formula  space group  functional  color coordinate L*  CIELAB red-green coordinate a*  colour coordinate b*  CIELAB chroma C*
Pd9Sn2Sb  P4/mmm  r²SCAN  85  1  2  3
MgCu2Si  Cmcm  r²SCAN  82  -6  13  14
AcIrOSb  P4/nmm  r²SCAN  67  -3  12  13
Cr3SiW2  R-3m  r²SCAN  80  0.00  1  1
Cu2La3Si4  C2/m  r²SCAN  76  -1  2  2
CuIr4La2P3  P-4m2  r²SCAN  76  0.00  3  3
BiGaGe2  I-42d  r2SCAN+rVV10  71  2  -6  6
ordered Rb0.5K0.5HgAs  P-3m1  r2SCAN+rVV10  64  -4  -8  9
F9K3Zn2  P-3m1  r²SCAN  19  22  -5  23
MgRhRuV  F-43m  r²SCAN  84  2  -1  2
Sc2CrRu5B2  P4/mbm  r²SCAN  81  0.00  3  3
B2Ru5WY2  P4/mbm  r²SCAN  79  -1  -1  2